{"formula": "Al2SiTe", "sg": "I-42d, No. 122", "case": "evaluated at temperature T = 300 K", "xc": "r2SCAN+rVV10", "κph ∥ a [W m⁻¹ K⁻¹]": 17, "κL along b [W m⁻¹ K⁻¹]": 17, "c-axis phonon thermal conductivity kph [W m⁻¹ K⁻¹]": 15}
{"formula": "gallium vanadium fluoride (GaVF6)", "sg": "R-3, No. 148", "case": "evaluated at temperature T = 300 K", "xc": "r2SCAN+U", "lattice thermal conductivity [W m⁻¹ K⁻¹]": 9.8, "lattice thermal conductivity κl in the absence of isotopic disorder [W m⁻¹ K⁻¹]": 9.8, "phonon thermal conductivity for a grain size of 100 nm [W m⁻¹ K⁻¹]": 7.3, "phononic thermal diffusivity [mm²/s]": 3.5, "volumetric heat capacity at constant volume [MJ/(m³ K)]": 2.81, "heat-capacity-weighted anharmonic phonon linewidth as a percentage of frequency": 2.2}
{"formula": "zinc(II) oxide", "sg": "P3m1, No. 156", "case": "evaluated at temperature T = 300 K", "xc": "r2SCAN meta-GGA", "lattice thermal conductivity [W m⁻¹ K⁻¹]": 40, "lattice thermal conductivity κl in the absence of isotopic disorder [W m⁻¹ K⁻¹]": 44, "phonon thermal conductivity for a grain size of 100 nm [W m⁻¹ K⁻¹]": 19, "phononic thermal diffusivity [mm²/s]": 14, "volumetric heat capacity at constant volume [MJ/(m³ K)]": 2.81, "heat-capacity-weighted anharmonic phonon linewidth as a percentage of frequency": 0.74, "experiment": "ZnO (wurtzite, P63mc): thermal conductivity = 60 W/(m K) (300 K)"}
{"formula": "SrLaMnTaO6", "sg": "Pc, No. 7", "case": "evaluated at temperature T = 600 K", "xc": "r2SCAN+U", "κph ∥ a [W m⁻¹ K⁻¹]": 1.8, "κL along b [W m⁻¹ K⁻¹]": 1.6, "c-axis phonon thermal conductivity kph [W m⁻¹ K⁻¹]": 1.9}
{"formula": "CaSiTeO6", "sg": "P312", "case": "at 300 K", "xc": "r2SCAN meta-GGA", "κph ∥ a [W m⁻¹ K⁻¹]": 17, "κL along b [W m⁻¹ K⁻¹]": 17, "c-axis phonon thermal conductivity kph [W m⁻¹ K⁻¹]": 6.1}
{"formula": "Y4GeO8", "sg": "Pnma", "case": "at 300 K", "xc": "r2SCAN meta-GGA", "κph ∥ a [W m⁻¹ K⁻¹]": 2.6, "κL along b [W m⁻¹ K⁻¹]": 4.2, "c-axis phonon thermal conductivity kph [W m⁻¹ K⁻¹]": 3.8}
{"formula": "silver manganese aluminum telluride (Ag2MnAlTe4)", "sg": "I-4, No. 82", "case": "evaluated at temperature T = 300 K", "xc": "r2SCAN+rVV10", "remark": "metallic, and in good metals electrons carry most of the heat; the lattice part leaves out scattering by electrons, so may be too high", "κph ∥ a [W m⁻¹ K⁻¹]": 1.6, "κL along b [W m⁻¹ K⁻¹]": 1.6, "c-axis phonon thermal conductivity kph [W m⁻¹ K⁻¹]": 1.8}
{"formula": "delafossite YCuO2", "sg": "R-3m", "case": "at 600 K", "xc": "r2SCAN meta-GGA", "lattice thermal conductivity [W m⁻¹ K⁻¹]": 8.6, "lattice thermal conductivity κl in the absence of isotopic disorder [W m⁻¹ K⁻¹]": 8.7, "phonon thermal conductivity for a grain size of 100 nm [W m⁻¹ K⁻¹]": 5.5, "phononic thermal diffusivity [mm²/s]": 3.4, "volumetric heat capacity at constant volume [MJ/(m³ K)]": 2.55, "heat-capacity-weighted anharmonic phonon linewidth as a percentage of frequency": 4.2}
{"formula": "barium copper fluoride (Ba2CuF6)", "sg": "Cmce, No. 64", "case": "evaluated at temperature T = 300 K", "xc": "r2SCAN meta-GGA", "lattice thermal conductivity [W m⁻¹ K⁻¹]": 0.98, "lattice thermal conductivity κl in the absence of isotopic disorder [W m⁻¹ K⁻¹]": 0.98, "phonon thermal conductivity for a grain size of 100 nm [W m⁻¹ K⁻¹]": 0.90, "phononic thermal diffusivity [mm²/s]": 0.40, "volumetric heat capacity at constant volume [MJ/(m³ K)]": 2.46, "heat-capacity-weighted anharmonic phonon linewidth as a percentage of frequency": 7.8}
{"formula": "strontium magnesium antimonide (SrMg2Sb2)", "sg": "P-3m1, No. 164", "case": "evaluated at temperature T = 600 K", "xc": "r2SCAN+rVV10", "lattice thermal conductivity [W m⁻¹ K⁻¹]": 3.7, "lattice thermal conductivity κl in the absence of isotopic disorder [W m⁻¹ K⁻¹]": 3.7, "phonon thermal conductivity for a grain size of 100 nm [W m⁻¹ K⁻¹]": 2.8, "phononic thermal diffusivity [mm²/s]": 2.7, "volumetric heat capacity at constant volume [MJ/(m³ K)]": 1.36, "heat-capacity-weighted anharmonic phonon linewidth as a percentage of frequency": 2.2}
{"formula": "strontium phosphide (SrP3)", "sg": "C2/m, No. 12", "case": "evaluated at temperature T = 600 K", "xc": "r2SCAN meta-GGA", "κph ∥ a [W m⁻¹ K⁻¹]": 1.2, "κL along b [W m⁻¹ K⁻¹]": 1.4, "c-axis phonon thermal conductivity kph [W m⁻¹ K⁻¹]": 1.5}
{"formula": "CuPdTeO6", "sg": "C2/c", "case": "at 600 K", "xc": "r2SCAN meta-GGA", "lattice thermal conductivity [W m⁻¹ K⁻¹]": 5.0, "lattice thermal conductivity κl in the absence of isotopic disorder [W m⁻¹ K⁻¹]": 5.1, "phonon thermal conductivity for a grain size of 100 nm [W m⁻¹ K⁻¹]": 4.0, "phononic thermal diffusivity [mm²/s]": 1.5, "volumetric heat capacity at constant volume [MJ/(m³ K)]": 3.40, "heat-capacity-weighted anharmonic phonon linewidth as a percentage of frequency": 2.2}
{"formula": "Na3GaB4O9", "sg": "P2_1/m, No. 11", "case": "evaluated at temperature T = 300 K", "xc": "r2SCAN meta-GGA", "κph ∥ a [W m⁻¹ K⁻¹]": 2.3, "κL along b [W m⁻¹ K⁻¹]": 3.4, "c-axis phonon thermal conductivity kph [W m⁻¹ K⁻¹]": 3.6}
{"formula": "potassium magnesium manganese chloride (KMgMnCl6)", "sg": "C2/c, No. 15", "case": "evaluated at temperature T = 300 K", "xc": "r2SCAN+U+rVV10", "lattice thermal conductivity [W m⁻¹ K⁻¹]": 0.85, "lattice thermal conductivity κl in the absence of isotopic disorder [W m⁻¹ K⁻¹]": 0.85, "phonon thermal conductivity for a grain size of 100 nm [W m⁻¹ K⁻¹]": 0.79, "phononic thermal diffusivity [mm²/s]": 0.58, "volumetric heat capacity at constant volume [MJ/(m³ K)]": 1.47, "heat-capacity-weighted anharmonic phonon linewidth as a percentage of frequency": 6.6}
{"formula": "lanthanum chromium sulfide (LaCrS3)", "sg": "Pnma, No. 62", "case": "evaluated at temperature T = 300 K", "xc": "r2SCAN meta-GGA", "lattice thermal conductivity [W m⁻¹ K⁻¹]": 5.0, "lattice thermal conductivity κl in the absence of isotopic disorder [W m⁻¹ K⁻¹]": 5.1, "phonon thermal conductivity for a grain size of 100 nm [W m⁻¹ K⁻¹]": 3.4, "phononic thermal diffusivity [mm²/s]": 2.6, "volumetric heat capacity at constant volume [MJ/(m³ K)]": 1.90, "heat-capacity-weighted anharmonic phonon linewidth as a percentage of frequency": 0.96}
{"formula": "Ti3O", "sg": "P312", "case": "at 300 K", "xc": "r2SCAN meta-GGA", "remark": "metallic, and in good metals electrons carry most of the heat; the lattice part leaves out scattering by electrons, so may be too high", "lattice thermal conductivity [W m⁻¹ K⁻¹]": 15, "lattice thermal conductivity κl in the absence of isotopic disorder [W m⁻¹ K⁻¹]": 16, "phonon thermal conductivity for a grain size of 100 nm [W m⁻¹ K⁻¹]": 9.5, "phononic thermal diffusivity [mm²/s]": 5.9, "volumetric heat capacity at constant volume [MJ/(m³ K)]": 2.58, "heat-capacity-weighted anharmonic phonon linewidth as a percentage of frequency": 0.47, "experiment": "Ti3O (phase not stated): thermal conductivity = 2.92 W/(m K) (300 to 1100 K)"}
{"formula": "indium tin oxide (In3SnO6)", "sg": "R-3, No. 148", "case": "evaluated at temperature T = 600 K", "xc": "r2SCAN meta-GGA", "remark": "metallic, and in good metals electrons carry most of the heat; by r2SCAN, their part is 44 W/(m K) at 300 K; the lattice part leaves out scattering by electrons, so may be too high", "κph ∥ a [W m⁻¹ K⁻¹]": 2.5, "κL along b [W m⁻¹ K⁻¹]": 2.5, "c-axis phonon thermal conductivity kph [W m⁻¹ K⁻¹]": 2.0}
{"formula": "orthorhombic perovskite strontium zirconium oxide", "sg": "Pnma, No. 62", "case": "evaluated at temperature T = 600 K", "xc": "r2SCAN meta-GGA", "κph ∥ a [W m⁻¹ K⁻¹]": 2.2, "κL along b [W m⁻¹ K⁻¹]": 2.3, "c-axis phonon thermal conductivity kph [W m⁻¹ K⁻¹]": 2.2}
{"formula": "silver zinc chromium selenide (AgZnCr4Se8)", "sg": "F-43m, No. 216", "case": "evaluated at temperature T = 300 K", "xc": "r2SCAN meta-GGA", "remark": "metallic, and in good metals electrons carry most of the heat; the lattice part leaves out scattering by electrons, so may be too high", "lattice thermal conductivity [W m⁻¹ K⁻¹]": 5.9, "lattice thermal conductivity κl in the absence of isotopic disorder [W m⁻¹ K⁻¹]": 6.0, "phonon thermal conductivity for a grain size of 100 nm [W m⁻¹ K⁻¹]": 2.9, "phononic thermal diffusivity [mm²/s]": 3.2, "volumetric heat capacity at constant volume [MJ/(m³ K)]": 1.83, "heat-capacity-weighted anharmonic phonon linewidth as a percentage of frequency": 0.95}
{"formula": "HgIn4P4S", "sg": "R3m, No. 160", "case": "evaluated at temperature T = 600 K", "xc": "r2SCAN+rVV10", "κph ∥ a [W m⁻¹ K⁻¹]": 2.6, "κL along b [W m⁻¹ K⁻¹]": 2.6, "c-axis phonon thermal conductivity kph [W m⁻¹ K⁻¹]": 0.73}
{"formula": "strontium platinum oxide (SrPtO3)", "sg": "Cmcm, No. 63", "case": "evaluated at temperature T = 600 K", "xc": "r2SCAN meta-GGA", "lattice thermal conductivity [W m⁻¹ K⁻¹]": 13, "lattice thermal conductivity κl in the absence of isotopic disorder [W m⁻¹ K⁻¹]": 13, "phonon thermal conductivity for a grain size of 100 nm [W m⁻¹ K⁻¹]": 9.5, "phononic thermal diffusivity [mm²/s]": 4.2, "volumetric heat capacity at constant volume [MJ/(m³ K)]": 3.10, "heat-capacity-weighted anharmonic phonon linewidth as a percentage of frequency": 1.5}
{"formula": "SrRh2(P2O7)2", "sg": "P-1, No. 2", "case": "evaluated at temperature T = 600 K", "xc": "r2SCAN meta-GGA", "κph ∥ a [W m⁻¹ K⁻¹]": 1.9, "κL along b [W m⁻¹ K⁻¹]": 2.1, "c-axis phonon thermal conductivity kph [W m⁻¹ K⁻¹]": 1.7}
{"formula": "lanthanum gold antimonide (La3Au3Sb4)", "sg": "I-43d, No. 220", "case": "evaluated at temperature T = 300 K", "xc": "r2SCAN+rVV10", "lattice thermal conductivity [W m⁻¹ K⁻¹]": 1.6, "lattice thermal conductivity κl in the absence of isotopic disorder [W m⁻¹ K⁻¹]": 1.7, "phonon thermal conductivity for a grain size of 100 nm [W m⁻¹ K⁻¹]": 1.0, "phononic thermal diffusivity [mm²/s]": 1.0, "volumetric heat capacity at constant volume [MJ/(m³ K)]": 1.55, "heat-capacity-weighted anharmonic phonon linewidth as a percentage of frequency": 1.5}
{"formula": "strontium nickel carbide (SrNiC2)", "sg": "Amm2, No. 38", "case": "evaluated at temperature T = 600 K", "xc": "r2SCAN meta-GGA", "κph ∥ a [W m⁻¹ K⁻¹]": 5.3, "κL along b [W m⁻¹ K⁻¹]": 7.6, "c-axis phonon thermal conductivity kph [W m⁻¹ K⁻¹]": 8.3}